r2SCAN+D4 run on YSb3Se6 in R3m, No. 160 finished: net magnetic moment μ = 0.00 μB per atom
r2SCAN+rVV10 run on CsLiHfSe3 in Cmcm, No. 63 finished: net magnetic moment μ = 0.00 μB per atom
r²SCAN run on Zr5Sn4 in P6_3/mcm, No. 193 finished: net magnetic moment μ = 0.00 μB per atom
r²SCAN run on Ag2SiP2 in I-42d, No. 122 finished: net magnetic moment μ = 0.00 μB per atom
r²SCAN run on LuBe2Si2 in I4/mmm, No. 139 finished: net magnetic moment μ = 0.00 μB per atom
r²SCAN run on PbSe2 in I4/mcm, No. 140 finished: net magnetic moment μ = 0.00 μB per atom
r²SCAN run on PtBe2 in I4/mmm, No. 139 finished: net magnetic moment μ = 0.00 μB per atom
r²SCAN run on NiPS in P2_1, No. 4 finished: net magnetic moment μ = 0.00 μB per atom
r²SCAN run on Tl2HfF6 in R3m finished: net magnetic moment μ = 0.00 μB per atom
r²SCAN run on Mn3Cu3As2N in P-62m, No. 189 finished: net magnetic moment μ = 0.00 μB per atom
GGA-PBE run on Ta6GaSn in Pm-3, No. 200 finished: net magnetic moment μ = 0.00 μB per atom
PBE0 run on NbCoGe in F-43m finished: net magnetic moment μ = 0.00 μB per atom
r2SCAN+rVV10 run on PbFCl-type BaHCl finished: net magnetic moment μ = 0.00 μB per atom
r2SCANh run on AgPa(BO3)2 in R-3 finished: net magnetic moment μ = 0.00 μB per atom
r²SCAN run on Mn2CoNiAs2 in P-4m2, No. 115 finished: net magnetic moment μ = 1.17 μB per atom
r²SCAN run on Nb5Si3 in I4/mcm, No. 140 finished: net magnetic moment μ = 0.00 μB per atom
r²SCAN run on RbPbLu4Te4 in P63/mmc finished: net magnetic moment μ = 0.00 μB per atom
r2SCAN+rVV10 run on CaPt3O4 in Pm-3n, No. 223 finished: net magnetic moment μ = 0.00 μB per atom
GGA-PBE run on ZrSb in Fm-3m finished: net magnetic moment μ = 0.00 μB per atom
r2SCAN+rVV10 run on BaHgS2 in Pmc2_1, No. 26 finished: net magnetic moment μ = 0.00 μB per atom
r2SCAN+rVV10 run on BiHgO2I in Pnma, No. 62 finished: net magnetic moment μ = 0.00 μB per atom
GGA-PBE run on Zr3V in Fm-3m, No. 225 finished: net magnetic moment μ = 0.43 μB per atom
r²SCAN run on WCoSi in Cmcm finished: net magnetic moment μ = 0.00 μB per atom
r2SCAN+D4 run on AlMoO4 in C2/m, No. 12 finished: net magnetic moment μ = 0.00 μB per atom
r²SCAN run on MnPtBe in Cmcm, No. 63 finished: net magnetic moment μ = 0.00 μB per atom
r²SCAN run on TmCu4Ag in F-43m (remark: 4f moments left out) finished: net magnetic moment μ = 0.00 μB per atom
r2SCAN+rVV10 run on Cs3As7 in P2_1, No. 4 finished: net magnetic moment μ = 0.00 μB per atom
HSE06+D3 run on beta-Hg(IO3)2 finished: net magnetic moment μ = 0.00 μB per atom
r²SCAN run on AgCd2F6 in C2/m, No. 12 finished: net magnetic moment μ = 0.00 μB per atom
r2SCAN+rVV10 run on PbBi2Te2 in P-3m1, No. 164 finished: net magnetic moment μ = 0.00 μB per atom
r²SCAN run on ZrSiO in P4/nmm, No. 129 finished: net magnetic moment μ = 0.00 μB per atom
r²SCAN run on CaOsSi in P4/nmm, No. 129 finished: net magnetic moment μ = 0.00 μB per atom